Computed values

crystal	space group	case	functional	remark	result
P63mc GaN(11-20) on Fd-3m MgAl2O4(111)	-	-	r²SCAN+rVV10 with HSE06 band edges	-	valence band offset of GaN with respect to MgAl2O4 0.86 eV; conduction band offset of GaN with respect to MgAl2O4 -3.21 eV
barium strontium tungsten oxide Ba2SrWO6	R-3	-	r²SCAN	-	hydrostatic pressure coefficient of the energy gap 16.3 meV/GPa; calculated V(dE_g/dV) -1.83 eV; calculated volume deformation potential of the minimum direct band gap -1.89 eV; incompressibility K 113 GPa
hexagonal GaN(10-10) on NdNbO4(110), coincidence cell 2	-	-	r²SCAN+rVV10 with HSE06 band edges	4f levels left out	valence band offset of GaN with respect to NdNbO4 1.27 eV; conduction band offset of GaN with respect to NdNbO4 -0.720 eV
LaIrGeN	P4/nmm	-	r²SCAN	-	N_5d(E_F) of La in states/(eV·La atom) 0.32; N_4f(E_F) of La in states/(eV·La atom) 0.066; N_5d(E_F) of Ir in states/(eV·Ir atom) 0.32; N_4s(E_F) of Ge in states/(eV·Ge atom) 0.040; N_4p(E_F) of Ge in states/(eV·Ge atom) 0.15; N_2p(E_F) of N in states/(eV·N atom) 0.12
hafnium tantalum carbide HfTaC2	R-3m	-	r²SCAN with the coupling to phonons	-	electronic heat capacity coefficient γ_el (r2SCAN functional) 3.95 mJ/(mol K²)
vanadium cobalt boride V3Co20B6	Fm-3m	(100) facet, terminated by B over 2 V	r²SCAN	-	work function Φ 3.99 eV
MnRh2Te2Se2	C2/m	T = 300 K	r²SCAN	-	median v_g of heat-carrying phonons along the direction of lowest κ 1.0 km/s; median phonon lifetime (heat-carrying modes, minimum-κ direction) 9.0 ps
V4CAs2N	P-3m1	-	r²SCAN	-	real part of the dielectric function at 633 nm -1.3; imaginary permittivity ε″ at 633 nm 21
MnCr2IrO8	Cmmm	-	r²SCAN+U	-	number of 2p electrons per oxygen atom in filled states 4.9; mean energy of the filled oxygen 2p states measured from the Fermi level -4.07 eV
trichlorosulfonium hexachloroantimonate	R-3m	-	r²SCAN+rVV10	-	formation energy relative to the convex hull 0.0 meV per atom; cohesive energy (E_coh) 2.30 eV atom⁻¹; density 2.71 g/cm^3; DFT+SOC formation energy -0.692 eV atom⁻¹
EuAuGa	Pnma	-	r²SCAN	-	ΔH_f -0.77 eV atom⁻¹
hafnium vanadium nickel germanide HfVNi2Ge4	P4mm	-	HSE	doubtful: the cells may be in different spin or electronic states, so their differences needn't come from the stated change	DOS within ~0.2 eV of E_F 0.308 states/eV per atom